r2SCAN+rVV10 predicts that the (100) surface of As2SeS2 (space group P21/c) has a specific surface energy of 0.17 J m-2.
r²SCAN predicts that the (10-12) surface of Ba5Sb3 (space group P63/mcm) has a specific surface energy of 0.47 J m-2.
r²SCAN predicts that the (112) surface of D022 TiAl3 (space group I4/mmm) has a specific surface energy of 1.62 J m-2.
rev-vdW-DF2 predicts that a BaPt4B4(001) slab (space group I4/m) (7.0 Å film) (remark: doubtful: it includes the strain energy of another functional's geometry) has a specific surface energy of 1.53 J m-2.
r²SCAN predicts that a Ca2HfO4(110) slab (space group Pbam) has a specific surface energy of 1.29 J m-2.
TM predicts that a MgZn2Al2(100) slab (space group I4/mmm) (11.6 Å film) (remark: doubtful: it includes the strain energy of another functional's geometry) has a specific surface energy of 1.27 J m-2.
r²SCAN predicts that a Mn5Fe(131) slab (space group Cmmm) has a specific surface energy of 1.86 J m-2.
r2SCAN+rVV10 gives a K2TiS3(111) slab (space group Cmcm) a specific surface energy of 0.35 J m-2.
r2SCAN+rVV10 gives an ordered AuI1.5Br0.5(010) slab (space group P-1) a specific surface energy of 0.23 J m-2.
r²SCAN predicts that the (001) surface of CdPbGeAsP (space group P1) has a specific surface energy of 0.55 J m-2.
r2SCAN+D3(BJ)-ATM predicts that an YAgAl(11-20) slab (space group P-6m2) (6.9 Å film) (remark: doubtful: the cells may differ in a second way, such as a distortion that only some of them made, so their differences needn't come from the stated change) has a specific surface energy of 1.50 J m-2.
r²SCAN predicts that a Be2InGa3Sn2As8(001) slab (space group P-4) has a specific surface energy of 0.87 J m-2.
r2SCAN+rVV10 predicts that a CsBaBi(111) slab (space group F-43m) (remark: may be polar) has a specific surface energy of 0.27 J m-2.
r²SCAN predicts that the (101) face of tantalum(IV) oxide (TaO2) (space group I41/a) (remark: perhaps lowered by a distortion) has a specific surface energy of 1.34 J m-2.
r²SCAN predicts that the (001) surface of Zr2IrPd5 (space group P4/mmm) has a specific surface energy of 2.12 J m-2.
r²SCAN predicts that a NbMn2P12(10-1) slab (space group C2/c) (P termination above 3 P) has a specific surface energy of 1.01 J m-2.